Calculated properties

Y2Cr2C3 (C2/m) was studied in r²SCAN, where its net moment equals 0.00 μB per atom. AgLi2Na (P4/mmm, No. 123) was studied in LDA, where its net moment equals 0.00 μB per atom. Within r²SCAN, Ga2Pt2Y (I4/mmm, No. 139) is found to have a net moment of 0.00 μB per atom. Within r2SCAN+rVV10, Sr3Li4Sb4 (Immm, No. 71) is found to have a net moment of 0.00 μB per atom. Ca2NaAs3 (Cmcm, No. 63) was studied in r2SCAN+rVV10, where its net moment equals 0.00 μB per atom. AcTe2S (Cmcm, No. 63) was studied in r2SCAN+rVV10, where its net moment equals 0.00 μB per atom. Within r²SCAN, Ni6Mn2H5 (R-3m, No. 166) is found to have a net moment of 0.81 μB per atom. Within r²SCAN, PtKP (P-6m2, No. 187) is found to have a net moment of 0.00 μB per atom. Within r²SCAN, AlBe4Cu (F-43m, No. 216) is found to have a net moment of 0.00 μB per atom. TiCuLaBa2O7 (I4mm, No. 107) was studied in r²SCAN, where its net moment equals 0.00 μB per atom. InMgLiF6 (P321, No. 150) was studied in r2SCAN+rVV10, where its net moment equals 0.00 μB per atom. AgNO3 (R3c) was studied in r2SCAN+rVV10, where its net moment equals 0.00 μB per atom.